[r²SCAN+rVV10 with HSE06 band edges] Sc₂BaTe₄ (No. 62), nitrogen-for-tellurium substitution (N_Te), site 4c at 0.09 0.25 0.57: (0/-1) level relative to the valence band maximum = 0.02 eV, (0/-1) level's depth below the conduction band minimum = 1.02 eV
[HSE06 hybrid DFT] AgSrAsO₄ (No. 63), nitrogen-for-oxygen substitution (N_O), site 8f at 0 0.25 0.56: (+1/0) level relative to the valence band maximum = 0.54 eV, (+1/0) level's depth below the conduction band minimum = 2.58 eV, (0/-1) level relative to the valence band maximum = 1.55 eV, (0/-1) level's depth below the conduction band minimum = 1.57 eV
[PBE0] beta-Si3N4 (P63/m), C on N's site next to interstitial O: (+2/+1) level relative to the valence band maximum = 0.99 eV, (+1/0) level relative to the valence band maximum = 1.66 eV, (0/-1) level relative to the valence band maximum = 1.81 eV
[r²SCAN with HSE06 band edges] α-Al2O3 (R-3c), interstitial N (remark: further charges may be stable): (0/-1) level relative to the valence band maximum = 3.96 eV, (0/-1) level's depth below the conduction band minimum = 4.14 eV
[PBE0] α-quartz SiO₂ (No. 154), magnesium–sodium defect pair (Mg_Si–Naᵢ) (remark: the host may rearrange around Mg_Si–Na_i(+2); the host may rearrange around Mg_Si–Na_i(+1)): (+2/+1) level relative to the valence band maximum = 0.75 eV
[HSE06 hybrid DFT] Al₃ScN₄ (No. 8), magnesium-for-aluminum substitution (Mg_Al), site 2a at 0.24 0 0.9: (0/-1) level relative to the valence band maximum = 0.85 eV, (0/-1) level's depth below the conduction band minimum = 4.18 eV
[HSE06 hybrid DFT] Mg2TaN3 (C2/m), O on N's site, site 8j at 0.25 0.17 0.27: (+1/0) level relative to the valence band maximum = 2.13 eV, (+1/0) level's depth below the conduction band minimum = 0.00 eV
[r²SCAN with HSE06 band edges] GeSiO₄ (No. 152), native silicon interstitial (Siᵢ): (+4/+3) level relative to the valence band maximum = 0.90 eV, (+4/+3) level's depth below the conduction band minimum = 5.61 eV, (+3/+2) level relative to the valence band maximum = 0.97 eV, (+3/+2) level's depth below the conduction band minimum = 5.54 eV
[r²SCAN+rVV10 with HSE06 band edges] InMg₂AgTe₄ (No. 121), indium vacancy (V_In): (0/-1) level relative to the valence band maximum = 0.92 eV, (0/-1) level's depth below the conduction band minimum = 1.14 eV, (-2/-3) level relative to the valence band maximum = 1.73 eV, (-2/-3) level's depth below the conduction band minimum = 0.33 eV
[r²SCAN with HSE06 band edges] AlAg₂BSe₄ (No. 82), silver vacancy (V_Ag), site 2c at 0 0.5 0.25: (0/-1) level relative to the valence band maximum = 0.12 eV, (0/-1) level's depth below the conduction band minimum = 2.24 eV
[HSE06 hybrid DFT] α-SrCN₂, native nitrogen interstitial (Nᵢ): (-2/-3) level relative to the valence band maximum = 4.22 eV, (-2/-3) level's depth below the conduction band minimum = 0.62 eV
[HSE06 hybrid DFT] rutile SnO₂, zinc–zinc defect pair (Zn_Sn–Zn_Sn) (remark: the host may rearrange around Zn_Sn–Zn_Sn(+2); the host may rearrange around Zn_Sn–Zn_Sn(0)): (+2/0) level relative to the valence band maximum = 0.05 eV, (+2/0) level's depth below the conduction band minimum = 2.79 eV